Calculated properties

Crystal & Space group & Method & Remark & Result \\
\hline
AlNbTi4 & P21/m & r²SCAN & the magnetic order is undecided & total magnetic moment 0.00 μB per formula unit \\
Al4BaS7 & P63mc & r²SCAN & - & total magnetization per formula unit 0.00 μ_B \\